r²SCAN run on SrIn2Ga2 (I4/mmm) (remark: metallic, and in good metals electrons carry most of the heat) finished: Pugh's ratio B/G = 2.03, v_l = 3.65 km s⁻¹, shear wave velocity = 1.99 km s⁻¹, mean sound velocity v_m = 2.22 km s⁻¹, Debye temperature = 227 K, theoretical minimum κ_L = 0.50 W/mK
r²SCAN run on Hf4BN3 (Pm-3m, No. 221) finished: bulk modulus B_0 = 251 GPa
r2SCAN+rVV10 with HSE06 band edges run on ordered CdTe0.75Se0.25 (R3m, No. 160), V(Se), in the growth that favours it most (remark: further charges may be stable) finished: midgap formation energy = 1.41 eV
r²SCAN run on VSn (P6/mmm, No. 191) finished: E_f = -0.12 eV per atom
r2SCAN+rVV10 shifted to the HSE06 gap run on AgCu2NbSe4 (P-42m, No. 111) finished: real part of the refractive index at 589 nm with the electric field perpendicular to c = 2.99, n (E ∥ c, λ = 589 nm) = 2.81
r2SCAN+rVV10 run on C4H12AgNS5 (Cc, No. 9) finished: band gap pressure coefficient = -56.8 meV/GPa, computed band gap volume deformation potential = 0.71 eV, computed volume deformation potential of the minimum direct band gap = 0.73 eV, inverse volume compressibility = 12.4 GPa
HSE12 run on ZrNi2Si2 (I4/mmm, No. 139), +1% biaxial strain in the (100) plane finished: computed band-gap energy = 0.00 eV
r2SCAN + spin-orbit coupling run on MgIn2Te4 (I-4, No. 82) finished: intrinsic thermopower at 900 K = -208 μV K⁻¹
r²SCAN run on FeNi2Al4 (R-3m, No. 166) finished: volume-specific absorption cross-section σ_abs/V of a small sphere in H₂O (400–700 nm) = 19 μm²/μm³, volume-specific absorption cross-section σ_abs/V of a small sphere in H₂O (700–1350 nm) = 5.1 μm²/μm³
r²SCAN run on ThAl2 (Fd-3m, No. 227) finished: average Bader charge of Th = 1.00 e, average Bader charge of Al = -0.50 e
r²SCAN run on Y3Mg4Pd4 (Immm, No. 71) finished: ρ × λ (worst axis) = 23.0 ×10⁻¹⁶ Ω m²
r2SCAN+rVV10 with HSE06 band edges run on MgCdTe2 (Cm), Mg vacancy, site 2a at 0.25 0 0.75 (remark: further charges may be stable) finished: (−1/−2) charge transition level above the VBM = 1.06 eV, (−1/−2) charge transition level below the CBM = 1.33 eV
revTPSS run on Sc2Zr2Cu (I4/mmm, No. 139) finished: DOS within ~0.2 eV of E_F = 1.349 states/eV per atom
r²SCAN run on Ca8Au2Sn (C2/m, No. 12) finished: density of states at the Fermi level = 0.51 per eV per atom
r2SCAN+U run on Sr3CoIrO6 (C2/c) finished: shear modulus of elasticity = 53.5 GPa, Young's modulus of elasticity = 139 GPa, Poisson ratio = 0.30, density = 6.80 g cm⁻³, inverse volume compressibility = 118 GPa, Ranganathan–Ostoja-Starzewski anisotropy index = 0.52
HSE06 run on Sr6Ni5O15(10-11) slab (R32, No. 155), top layer SrO, then Ni, from the bulk band edges finished: surface ionisation energy = 5.05 eV
r2SCAN+rVV10 run on Zn3TeSe2 (Cc, No. 9) finished: distance between the nearest zinc and selenium atoms = 2.44 Å, distance between the nearest zinc and tellurium atoms = 2.60 Å
r²SCAN run on Li4Mn3HfS8 (R-3m, No. 166) finished: ρ × λ (worst axis) = 77.7 ×10⁻¹⁶ Ω m², current spin polarisation P = -3 %
r²SCAN run on AgV2O6 (P-1) finished: spacing between the uppermost valence band and the next one of like spin = 0.50 eV
r2SCAN shifted to the HSE06 gap run on perovskite LaLuO3 finished: static index of refraction (electronic only) = 1.98, high-frequency relative permittivity = 3.92, RI at 589 nm = 2.01, optical anisotropy Δn in the long-wavelength limit = 0.041, 589 nm birefringence = 0.043, V_d = 49
r2SCAN+U shifted to the HSE06 gap run on RbUWO6 (Imma, No. 74) finished: computed absorption onset relative to the band gap = 1.57 eV, direct optical absorption onset E_onset at 10 μm⁻¹ = 4.26 eV, direct absorption coefficient at 589 nm = 0.00 per μm, limiting efficiency of a 0.5-micrometre-thick solar cell based on the direct absorption spectrum = 0.4 %
r²SCAN run on NiPaU2S5 (Cmc21, No. 36) finished: Pa spin moment magnitude (with SOC) = 0.68 Bohr magnetons, U spin moment magnitude (with SOC) = 2.33 Bohr magnetons, net spin moment with SOC = 6.38 μB per formula unit
PBEsol run on In3Al3P4Sb2 (P1), neutral In-on-Sb antisite (next to 1 Al and 3 In), 24-atom cell, from the pure elements finished: E_f = 1.47 eV
r²SCAN run on Na5AgO4 (C2/m, No. 12) finished: effective mass of electrons at an angle of 3° to [101] = 0.71 mₑ, effective electron mass in the b direction = 1.3 mₑ, effective mass of electrons at an angle of 3° to [10−1] = 7.0 mₑ